Simulation summary

With MACE-MPA-0 (machine-learned potential), we obtain for Ti5Au7 [C2/m] a compression modulus of 142 GPa. Calculations on InSbS [C2/m, no. 12] with MACE-MPA-0+D3(BJ) (machine-learned potential) yield a compression modulus of 22 GPa. With r2SCAN meta-GGA, we obtain for SrGa2Al4 [Cmmm, no. 65] a compression modulus of 61 GPa. With PET-OMat-S (machine-learned potential), we obtain for NbNi2Al [P4/mmm, no. 123] (lattice parameters set to NbPd2Al values) a compression modulus of 83 GPa. Calculations on Na3LaY2Te6 [C2/m, no. 12] with r2SCAN+rVV10 yield a compression modulus of 33 GPa. Calculations on YHf2Ga9 [P4/mmm, no. 123] with r2SCAN meta-GGA yield a compression modulus of 94 GPa. Calculations on ScNbC [Pmmn, no. 59] with r2SCAN meta-GGA yield a compression modulus of 125 GPa. Calculations on Sc4AuPSe2 [P2/m, no. 10] with r2SCAN meta-GGA yield a compression modulus of 88 GPa. Calculations on Hg2GeSe4 [I-4, no. 82] with r2SCAN+rVV10 yield a compression modulus of 39 GPa. With r2SCAN+U, we obtain for Mg3NiO4 [Pm-3m] a compression modulus of 175 GPa. Calculations on MgAu2ZnGa [P3m1] with r2SCAN meta-GGA yield a compression modulus of 94 GPa. Calculations on RhPt2Zn6 [C2/m] with r2SCAN meta-GGA yield a compression modulus of 147 GPa. With HISS, we obtain for KRb2TlCl6 [R-3, no. 148] a compression modulus of 15 GPa. Calculations on Ca2TaPt3Ge4 [P-4m2] with r2SCAN meta-GGA yield a compression modulus of 120 GPa. With r2SCAN meta-GGA, we obtain for LuAu3O6 [C2/m, no. 12] a compression modulus of 108 GPa. Calculations on Cs2MgZnSTe2 [Cm, no. 8] with GGA-PBEsol yield a compression modulus of 20 GPa. With r2SCAN+U, we obtain for MgV4O8 [Imm2] a compression modulus of 132 GPa. Calculations on ScZr2HgN [P4/mmm, no. 123] with SG4 yield a compression modulus of 148 GPa. Calculations on Sr2MgSb2 [Cmc2_1, no. 36] with r2SCAN+rVV10 yield a compression modulus of 35 GPa. With r2SCAN meta-GGA, we obtain for Y2Ag2Se3S [Cm] a compression modulus of 62 GPa. Calculations on MgCrP4O12 [C2/c, no. 15] with r2SCAN+U yield a compression modulus of 68 GPa. With r2SCAN meta-GGA, we obtain for Cr3Ni12Ga [P4/mmm, no. 123] a compression modulus of 196 GPa. With r2SCAN meta-GGA, we obtain for AgAsSe2 [R-3m] a compression modulus of 71 GPa. With PET-MAD-S 1.6 (machine-learned potential), we obtain for NaLiLaYTe4 [P2/m, no. 10] a compression modulus of 30 GPa.